First-principles data

| Crystal | Symmetry | Theory | Result |
|---|---|---|---|
| NaAg3Br4 | I-42m, No. 121 | r2SCAN+rVV10 | mean atoms-in-molecules (AIM) charge on Na 0.87 e; mean atoms-in-molecules (AIM) charge on Ag 0.48 e; mean atoms-in-molecules (AIM) charge on Br -0.58 e |
| In2AlAsSe3 | Cm | r2SCAN+rVV10 | mean atoms-in-molecules (AIM) charge on In 1.04 e; mean atoms-in-molecules (AIM) charge on Al 2.15 e; mean atoms-in-molecules (AIM) charge on As -1.41 e; mean atoms-in-molecules (AIM) charge on Se -0.94 e |
| Sc2V3Ge4 | P2_1/c, No. 14 | DFT (r2SCAN) | mean atoms-in-molecules (AIM) charge on Sc 1.50 e; mean atoms-in-molecules (AIM) charge on V 0.84 e; mean atoms-in-molecules (AIM) charge on Ge -1.38 e |
| TaMoS4 | Cmm2 | r2SCAN+rVV10 | mean atoms-in-molecules (AIM) charge on Ta 1.89 e; mean atoms-in-molecules (AIM) charge on Mo 1.30 e; mean atoms-in-molecules (AIM) charge on S -0.80 e |
| Ba4In2O7 | Cmcm | r2SCAN+rVV10 | mean atoms-in-molecules (AIM) charge on Ba 1.51 e; mean atoms-in-molecules (AIM) charge on In 1.86 e; mean atoms-in-molecules (AIM) charge on O -1.40 e |
| PdCuAuZn | F-43m, No. 216 | DFT (r2SCAN) | mean atoms-in-molecules (AIM) charge on Pd -0.31 e; mean atoms-in-molecules (AIM) charge on Cu 0.29 e; mean atoms-in-molecules (AIM) charge on Au -0.56 e; mean atoms-in-molecules (AIM) charge on Zn 0.59 e |
| pabstite (BaSnSi3O9) | - | DFT (r2SCAN) | mean atoms-in-molecules (AIM) charge on Ba 1.72 e; mean atoms-in-molecules (AIM) charge on Sn 2.71 e; mean atoms-in-molecules (AIM) charge on Si 3.33 e; mean atoms-in-molecules (AIM) charge on O -1.60 e |
| TaNi5Zn4 | P4/mmm | DFT (r2SCAN) | mean atoms-in-molecules (AIM) charge on Ta 0.87 e; mean atoms-in-molecules (AIM) charge on Ni -0.35 e; mean atoms-in-molecules (AIM) charge on Zn 0.22 e |
| YPdPb | P-62m | DFT (r2SCAN) | mean atoms-in-molecules (AIM) charge on Y 1.69 e; mean atoms-in-molecules (AIM) charge on Pd -1.21 e; mean atoms-in-molecules (AIM) charge on Pb -0.48 e |
| Cu2MnTiS4 | I-42m, No. 121 | DFT (r2SCAN) | mean atoms-in-molecules (AIM) charge on Cu 0.58 e; mean atoms-in-molecules (AIM) charge on Mn 1.23 e; mean atoms-in-molecules (AIM) charge on Ti 1.77 e; mean atoms-in-molecules (AIM) charge on S -1.04 e |
| Sc2CoSn6 | Cmmm, No. 65 | DFT (r2SCAN) | mean atoms-in-molecules (AIM) charge on Sc 1.44 e; mean atoms-in-molecules (AIM) charge on Co -0.51 e; mean atoms-in-molecules (AIM) charge on Sn -0.39 e |
| Ti8Ni3Pd | P4/mmm, No. 123 | DFT (r2SCAN) | mean atoms-in-molecules (AIM) charge on Ni -1.43 e; mean atoms-in-molecules (AIM) charge on Pd -1.39 e |
| CaPtZn4 | F-43m, No. 216 | DFT (r2SCAN) | mean atoms-in-molecules (AIM) charge on Ca 1.32 e; mean atoms-in-molecules (AIM) charge on Pt -1.21 e; mean atoms-in-molecules (AIM) charge on Zn -0.03 e |
| Eu2BiVO6 | Cmc21 | DFT (r2SCAN) | mean atoms-in-molecules (AIM) charge on Eu 1.75 e; mean atoms-in-molecules (AIM) charge on Bi 1.89 e; mean atoms-in-molecules (AIM) charge on V 2.12 e; mean atoms-in-molecules (AIM) charge on O -1.25 e |